{"formula": "orthorhombic intermetallic PtAgZn2", "sg": "Pmmm, no. 47", "xc": "r2SCAN meta-GGA", "E above hull [meV per atom]": 54, "cohesive energy per atom [eV per atom]": 3.20, "DOS at EF [per eV per atom]": 0.28, "bare Sommerfeld coefficient [mJ/(mol K²)]": 2.60, "theoretical density [g/cm³]": 12.11, "ΔHf (incl. SOC) [eV per atom]": -0.313}
{"formula": "monoclinic intermetallic Sr8Ir2In", "sg": "C2/m, no. 12", "xc": "r2SCAN meta-GGA", "E above hull [meV per atom]": 84, "cohesive energy per atom [eV per atom]": 3.02, "DOS at EF [per eV per atom]": 0.74, "bare Sommerfeld coefficient [mJ/(mol K²)]": 19.1, "theoretical density [g/cm³]": 4.98, "ΔHf (incl. SOC) [eV per atom]": -0.179}
{"formula": "hexagonal praseodymium rhenium carbide (Pr12Re5C15)", "sg": "P-62m, no. 189", "xc": "r2SCAN meta-GGA", "remark": "4f levels left out", "E above hull [meV per atom]": 0.0, "DOS at EF [per eV per atom]": 0.21, "bare Sommerfeld coefficient [mJ/(mol K²)]": 15.7, "theoretical density [g/cm³]": 8.09, "ΔHf (incl. SOC) [eV per atom]": -0.355}
{"formula": "orthorhombic intermetallic Pd2Ag2Au7", "sg": "Immm, no. 71", "xc": "r2SCAN meta-GGA", "E above hull [meV per atom]": 77, "cohesive energy per atom [eV per atom]": 3.47, "DOS at EF [per eV per atom]": 0.31, "bare Sommerfeld coefficient [mJ/(mol K²)]": 7.9, "theoretical density [g/cm³]": 15.28, "ΔHf (incl. SOC) [eV per atom]": -0.018}
{"formula": "tetragonal intermetallic RhPd9Pt2", "sg": "P4/mmm, no. 123", "xc": "r2SCAN meta-GGA", "E above hull [meV per atom]": 27, "cohesive energy per atom [eV per atom]": 4.47, "DOS at EF [per eV per atom]": 1.40, "bare Sommerfeld coefficient [mJ/(mol K²)]": 39.7, "theoretical density [g/cm³]": 13.45, "ΔHf (incl. SOC) [eV per atom]": 0.005}
{"formula": "rhombohedral zirconium sulfide (Zr5S8)", "sg": "R-3m, no. 166", "xc": "r2SCAN meta-GGA", "E above hull [meV per atom]": 0.0, "cohesive energy per atom [eV per atom]": 5.86, "DOS at EF [per eV per atom]": 0.36, "bare Sommerfeld coefficient [mJ/(mol K²)]": 10.9, "theoretical density [g/cm³]": 4.30}
{"formula": "rhombohedral intermetallic SrCuZnAl", "sg": "R3m, no. 160", "xc": "r2SCAN meta-GGA", "E above hull [meV per atom]": 19, "cohesive energy per atom [eV per atom]": 2.96, "DOS at EF [per eV per atom]": 0.39, "bare Sommerfeld coefficient [mJ/(mol K²)]": 3.72, "theoretical density [g/cm³]": 4.58}
{"formula": "tetragonal intermetallic Ti2V2Ir", "sg": "I4/mmm, no. 139", "xc": "r2SCAN meta-GGA", "E above hull [meV per atom]": 54, "cohesive energy per atom [eV per atom]": 5.65, "DOS at EF [per eV per atom]": 0.80, "bare Sommerfeld coefficient [mJ/(mol K²)]": 9.35, "theoretical density [g/cm³]": 8.86, "ΔHf (incl. SOC) [eV per atom]": -0.477}
{"formula": "orthorhombic calcium mercury antimonide (Ca2HgSb)", "sg": "Amm2, no. 38", "xc": "r²SCAN+rVV10", "E above hull [meV per atom]": 36, "cohesive energy per atom [eV per atom]": 2.92, "DOS at EF [per eV per atom]": 0.22, "bare Sommerfeld coefficient [mJ/(mol K²)]": 2.08, "theoretical density [g/cm³]": 5.80, "ΔHf (incl. SOC) [eV per atom]": -0.955}
{"formula": "rhombohedral intermetallic Co3Sn4", "sg": "R-3m, no. 166", "xc": "r2SCAN meta-GGA", "E above hull [meV per atom]": 91, "cohesive energy per atom [eV per atom]": 3.80, "DOS at EF [per eV per atom]": 0.40, "bare Sommerfeld coefficient [mJ/(mol K²)]": 6.58, "theoretical density [g/cm³]": 8.40, "ΔHf (incl. SOC) [eV per atom]": 0.093}
{"formula": "tetragonal magnesium rhodium platinum boride (Mg2Rh4Pt2B)", "sg": "I4/mmm, no. 139", "xc": "r2SCAN meta-GGA", "E above hull [meV per atom]": 8, "cohesive energy per atom [eV per atom]": 5.25, "DOS at EF [per eV per atom]": 0.72, "bare Sommerfeld coefficient [mJ/(mol K²)]": 15.30, "theoretical density [g/cm³]": 11.37, "ΔHf (incl. SOC) [eV per atom]": -0.494}
{"formula": "tetragonal intermetallic SrRhSn5", "sg": "P4/mmm, no. 123", "xc": "r2SCAN meta-GGA", "E above hull [meV per atom]": 81, "cohesive energy per atom [eV per atom]": 3.72, "DOS at EF [per eV per atom]": 0.28, "bare Sommerfeld coefficient [mJ/(mol K²)]": 4.55, "theoretical density [g/cm³]": 7.39, "ΔHf (incl. SOC) [eV per atom]": -0.349}
{"formula": "tetragonal silver aluminum selenide (AgAl2Se4)", "sg": "I-4, no. 82", "xc": "r²SCAN+rVV10", "E above hull [meV per atom]": 96, "cohesive energy per atom [eV per atom]": 3.73, "DOS at EF [per eV per atom]": 0.52, "bare Sommerfeld coefficient [mJ/(mol K²)]": 8.54, "theoretical density [g/cm³]": 4.53}
{"formula": "tetragonal intermetallic Pd12CuAg3", "sg": "P4/mmm, no. 123", "xc": "r2SCAN meta-GGA", "E above hull [meV per atom]": 9, "cohesive energy per atom [eV per atom]": 3.89, "DOS at EF [per eV per atom]": 1.05, "bare Sommerfeld coefficient [mJ/(mol K²)]": 39.5, "theoretical density [g/cm³]": 11.43}
{"formula": "tetragonal intermetallic YTaNbIr2", "sg": "I-4m2, no. 119", "xc": "r2SCAN meta-GGA", "E above hull [meV per atom]": 68, "cohesive energy per atom [eV per atom]": 7.23, "DOS at EF [per eV per atom]": 0.65, "bare Sommerfeld coefficient [mJ/(mol K²)]": 7.65, "theoretical density [g/cm³]": 12.14, "ΔHf (incl. SOC) [eV per atom]": -0.688}
{"formula": "monoclinic intermetallic SrCaCu", "sg": "C2/m, no. 12", "xc": "r2SCAN meta-GGA", "E above hull [meV per atom]": 56, "cohesive energy per atom [eV per atom]": 2.61, "DOS at EF [per eV per atom]": 0.73, "bare Sommerfeld coefficient [mJ/(mol K²)]": 5.16, "theoretical density [g/cm³]": 3.16}